With r2SCAN, we obtain for TiVCrFe (P4mm) a volume per atom of 13.2 Å3/atom.
Calculations on a Se atom occupying an I lattice site (SeI) in hafnium(IV) iodide (HfI$_4$) (C2/c) (8f site at (0.06, 0.12, 0.62), most favorable growth conditions for the defect) with r2SCAN+rVV10 with HSE06 band edges yield a formation energy in the +1 charge state with the Fermi level at the valence band maximum of 1.36 eV, a formation energy in the 0 charge state with the Fermi level at the valence band maximum of 1.84 eV and a formation energy in the -1 charge state with the Fermi level at the valence band maximum of 2.66 eV.
With r2SCAN, we obtain for Y$_2$Pd (Pnma) a 4d orbital population per Y atom (occupied states) of 2.0, an occupied Y 4d band center relative to the Fermi level of -1.57 eV, a 4d orbital population per Pd atom (occupied states) of 9.2 and an occupied Pd 4d band center relative to the Fermi level of -3.46 eV.
Calculations on Pb$_3$Ga$_2$I$_8$ (C2/m) with r2SCAN+rVV10 yield a volume per atom of 42.8 Å3/atom.
With HSE06, we obtain for Li$_2$ReF$_6$ (P4$_2$/mnm) a calculated E$_{gap}$ of 4.03 eV.
With r2SCAN+U, we obtain for the (0 0 1) facet of Ba$_2$VO$_4$ (I4/mmm) (BaO termination above VO$_2$, from the bulk band edges) a surface ionization energy of 1.87 eV.
With HSE06, we obtain for beryllium diphosphide (BeP$_2$) (I4$_1$/amd) an enthalpy of formation of -0.35 eV/atom.
Calculations on a film of NbB(001) [Cmcm] on Mg$_4$Ta$_2$O$_9$(0001) [P-3c1] with r2SCAN+rVV10 yield a shortest nearest-neighbor distance across the interface of 2.20 Å and an interface dipole barrier of 1.51 eV.
Calculations on NiFeO$_3$ (R3) (calculated at 600 K) with r2SCAN+U yield a lattice contribution to the thermal conductivity along a within one grain of size 100 nm of 4.3 W m⁻¹ K⁻¹, a phonon thermal conductivity in the b direction inside one 100 nm grain of 4.3 W m⁻¹ K⁻¹ and a κ$_L$ ∥ c (within one 100 nm grain) of 4.0 W m⁻¹ K⁻¹.
With r2SCAN+U, we obtain for Sm$_3$FeO$_6$ (Cmc2$_1$) a B$_0$ of 143 GPa.
Calculations on CrNiP (Pnma) with r2SCAN yield a d ln μ/d ln V of the magnetic moment μ of 0.66 and an inverse volume compressibility of 170 GPa.
With r2SCAN+rVV10, we obtain for C$_{13}$H$_{13}$ClCuN$_2$O$_2$ (P-1) an average atomic basin volume of nitrogen from Bader analysis of 11.7 Å^3, an average atomic basin volume of hydrogen from Bader analysis of 6.0 Å^3, an average atomic basin volume of copper from Bader analysis of 11.9 Å^3, an average atomic basin volume of carbon from Bader analysis of 9.7 Å^3, an average atomic basin volume of oxygen from Bader analysis of 15.3 Å^3 and an average atomic basin volume of chlorine from Bader analysis of 33.1 Å^3.